Formula & Space group & Case & Theory & Surface electron affinity [eV] \\
\hline
Cl2 Ni3 O10 Se4(021) slab & C2/m & top layer O (out of SeO), then Se (out of SeO) and NiO2Cl, from the bulk band edges & HSE & 2.73 \\